[r²SCAN] CaIrK₃O₆ (R-3c): ΔE_hull = 26 meV/atom, atomisation energy per atom = 4.26 eV/atom, total DOS at the Fermi energy = 0.64 per eV per atom, unrenormalised electronic heat capacity coefficient = 16.6 mJ/(mol K²), crystal density = 4.18 g cm⁻³, spin-orbit-corrected formation energy per atom = -1.653 eV/atom
[r²SCAN] ilmenite O₃SnZn: phonon contribution to the entropy (T = 50 K) = 6.5 J/(mol K), phonon contribution to the entropy (T = 100 K) = 24.5 J/(mol K), phonon contribution to the entropy (T = 200 K) = 65.0 J/(mol K), phonon contribution to the entropy (T = 298 K) = 99.5 J/(mol K), phonon contribution to the entropy (T = 600 K) = 175.5 J/(mol K), phonon contribution to the entropy (T = 1000 K) = 236.5 J/(mol K)
[PET-MAD, harmonic, at constant volume, on a structure that the potential relaxed and DFT didn't] Hf3P4 (P4/nmm): MLIP harmonic CV(298 K) = 156.1 J/(mol K)
[PBEsol+DMFT] BC₃Co₂ (Fmmm): coefficient of the T-linear term in the electronic heat capacity = 14.082 mJ/(mol K²)